Calculated properties

formula, space group, theory, remark, result
Hf2Nb2C3, C2/m, PBEsol, -, unit cell volume 184.2 Å³; number of atoms in the cell 14
Sr2Pd2Ag, C2/m, PBEsol, -, unit cell volume 236.0 Å³; number of atoms in the cell 10
CrB-type AlZr, -, r²SCAN, -, unit cell volume 157.0 Å³; number of atoms in the cell 8
AlMn2Zn6, "Fmmm, orthorhombic", r²SCAN, -, unit cell volume (36 atoms) 503.6 Å³
AuLaS2, "C2/m, monoclinic", r²SCAN, -, unit cell volume 228.2 Å³; number of atoms in the cell 8; volume per atom 28.53 Å³
Ni7Ta3, "C2/m, monoclinic", r²SCAN+rVV10, -, unit cell volume 248.2 Å³; number of formula units Z 2; volume per atom 12.41 Å³
NiMo, Pm-3m, revTPSS, -, unit cell volume 26.02 Å³; number of formula units Z 1
OsOBr2, Immm, r²SCAN+D3(BJ), -, unit cell volume (Z = 2) 167.5 Å³
cadmium hafnate, "R-3, rhombohedral", r²SCAN, -, "unit cell volume (hexagonal axes, Z = 6) 394.1 Å³"
sodium manganese trifluoride, "Pnma, orthorhombic", OFR2, -, unit cell volume (Z = 4) 246.8 Å³
Pb2CrReO6, Fm-3m, PBEsol, doubtful, unit cell volume (Z = 4) 478.8 Å³
PbSn2ZnS4, Cm, HSE06, -, unit cell volume 412.3 Å³; number of formula units Z 2
Sc2PtLi, Fm-3m, PBE, -, unit cell volume (16 atoms) 288.7 Å³
radium telluride, "Fm-3m, cubic", r²SCAN, -, unit cell volume 383.5 Å³; number of formula units Z 4
Au2BGaSe4, "Ama2, orthorhombic", PBEsol, -, unit cell volume (32 atoms) 695.3 Å³
As2Ni2Yb, "I4/mmm, tetragonal", MS-B86bl, -, unit cell volume 159.0 Å³; number of atoms in the cell 10
Al3CoTi2, "P4/mmm, tetragonal", HISS, -, unit cell volume 85.58 Å³; number of atoms in the cell 6; volume per atom 14.26 Å³
Co3FeP4, "Pmc21, orthorhombic", PBE, -, unit cell volume 182.7 Å³; number of formula units Z 2
ordered Ge0.8Si0.2, "C2/m, monoclinic", PET-OMAD-S (machine-learned potential), -, unit cell volume (20 atoms) 442.5 Å³; volume per atom 22.12 Å³
AlAsGaN, "P3m1, trigonal", LDA, -, unit cell volume 64.68 Å³; number of atoms in the cell 4
AsTaTe, "Immm, orthorhombic", r²SCAN, -, unit cell volume 254.5 Å³; number of atoms in the cell 12
Cu4ScY5, "P4/mmm, tetragonal", PET-OMat-S (machine-learned potential), -, unit cell volume (10 atoms) 224.4 Å³
H4Na2Pd, "I4/mmm, tetragonal", HSE06, -, unit cell volume (Z = 2) 185.1 Å³
AgMo3NbTa, "Cmm2, orthorhombic", HSE03, -, unit cell volume 197.8 Å³; number of formula units Z 2